Computed values

N2OTa2 (Cmcm, #63) was studied in r2SCAN, where its magnetization M equals 0.00 μB/atom.
AsCdSbSn (R3m, #160) was studied in PBEsol+D3(BJ), where its volume per atom equals 29.9 Å³ per atom.
AsClCoO2 (P2_1/m, #11) was studied in r²SCAN+U, where its E_hull equals 88 meV per atom and its density ρ equals 4.53 g/cm^3.
Within PET-OMat-S (machine-learned potential), Rb2H2Te (C2/c) (remark: without LO-TO splitting) is found to have a maximum zone-center phonon frequency (no LO-TO splitting) of 4176 cm^-1.
AsBiSb2 (Pmn2_1, #31) was studied in r²SCAN+rVV10, where its computed bandgap equals 0.00 eV.
Within r²SCAN+rVV10, Cmcm VB(010) on R-3m Ge4As2Te7(0001) is found to have a closest atomic contact across the interface of 2.21 angstrom and a dipole potential step across the interface of -0.307 eV.
orthorhombic CoLa2O4 (Cmce, #64) was studied in r2SCAN, where its TN equals 173 K, its mean-field transition temperature TMF equals 326 K and its Curie–Weiss θ equals -247 K. As measured, it has a Néel temperature of 275 K.
AgGaTe2(101) (I-42d, #122) was studied in r²SCAN+rVV10, where its specific surface energy equals 0.44 J m⁻².
Within r2SCAN, NiPdPtRh (I-4m2, #119) is found to have a per-atom electron population of the occupied Pt(5d) states of 8.9 and an occupied Pt 5d band center relative to the Fermi level of -3.54 eV.
Mg vacancy in MgZnSe2 (Pmc21) was studied in HSE06 (remark: further charges may be stable), where its (+2/0) thermodynamic transition level above the valence band edge equals 0.75 eV, its (+2/0) thermodynamic transition level below the conduction band edge equals 2.25 eV, its (0/-1) thermodynamic transition level above the valence band edge equals 1.16 eV, its (0/-1) thermodynamic transition level below the conduction band edge equals 1.84 eV, its (-1/-2) thermodynamic transition level above the valence band edge equals 1.17 eV and its (-1/-2) thermodynamic transition level below the conduction band edge equals 1.83 eV.
Within r2SCAN, tetragonal NbRu(001) (Ru-terminated, with Nb beneath and, on the other side, Nb-terminated, with Ru beneath) is found to have an averaged surface energy E_surf of 2.74 J m⁻² and an isotropic part of the mean tensile surface stress of 0.4 N/m.
the Ir3Si4(100)/GeS(100) interface was studied in r²SCAN+rVV10, where its closest atomic contact across the interface equals 2.19 angstrom and its dipole potential step across the interface equals 0.39 eV.
ordered Hf0.75Zr0.25O2 (P1, #1) was studied in r2SCAN, where its hole Fröhlich mass equals 2.3 m_e and its electron Fröhlich mass equals 2.3 m_e.
Within r²SCAN shifted to the HSE06 gap, CeGe2HfO8 (I-4m2, #119) is found to have a direct optical absorption onset E_onset at 1 μm⁻¹ of 3.82 eV, a computed offset of the absorption onset above the band gap of 0.01 eV, a direct optical absorption onset E_onset at 10 μm⁻¹ of 3.96 eV, a direct-transition absorption coefficient α(589 nm) of 0.00 per μm and a η_max of an ideal 0.5 μm thick solar cell (direct transitions only) of 0.2 %.
Within r2SCAN, InTi2V (P4/mmm, #123) is found to have an interband contribution to ε2 at 3 eV of 20 and an interband contribution to ε2 at 5 eV of 8.5.
Ca2N3V (Cmc2_1, #36) was studied in r2SCAN, where its average net Bader charge per Ca atom equals 1.48 e, its average net Bader charge per V atom equals 1.95 e and its average net Bader charge per N atom equals -1.64 e.
BiPd3Sr2 (R-3m, #166) was studied in r2SCAN, where its Vzz at the Sr nucleus equals 0.50 ×10²¹ V/m², its strontium electric field gradient (EFG) asymmetry parameter equals 0.00, its abs(CQ) for Sr equals 3.66 MHz, its highest ν_NQR(Sr) equals 0.609 MHz, its Vzz at the Pd nucleus equals -7.60 ×10²¹ V/m² and its palladium electric field gradient (EFG) asymmetry parameter equals 0.34.
Within r²SCAN+rVV10, MnFeTe2 (P-4m2) is found to have an electron effective mass mn* (density of states) of 5.4 m_e, an effective conduction band density of states (300 K) of 3.1e+20 per cm³, a separation between the lowest conduction band and the next one of the same spin of 0.01 eV, a hole effective mass of 3.0 m_e, a hole DOS mass mdh of 6.9 m_e and a NV (300 K) of 4.5e+20 per cm³.
Cs2MgClI3 (Immm) was studied in PBEsol, where its θD from the mean sound velocity equals 114.9 K.
Ac3Cl3O6U (P6_3/m, #176) was studied in r2SCAN, where its E_hull equals 0.0 meV per atom, its E_coh equals 6.35 eV per atom, its density ρ equals 7.76 g/cm^3 and its ΔEf with SOC equals -3.523 eV per atom.
ordered In0.75Ga0.25N (P6_3mc, #186) was studied in HSE06, where its computed bandgap equals 1.10 eV.
Br6HoRbSr (P-31c, #163) was studied in r²SCAN+rVV10 (remark: 4f levels left out), where its computed bandgap equals 5.17 eV.
HgSe2Zr (R-3m, #166) was studied in PBEsol, where its lowest optical-branch frequency at the BZ center (negative for an imaginary mode) equals 25.42 cm^-1.
Cs2F5NaOU (I4mm, #107) was studied in HSE06, where its max. abs. magnetic moment per U atom (within atomic spheres) equals 1.51 μ_B.